compound; space group; method; asymmetry η of the gradient at Li; quadrupole coupling of ⁷Li [MHz]
Li6SiO4Cl2; F-43m; r2SCAN+rVV10; 0.21; 0.418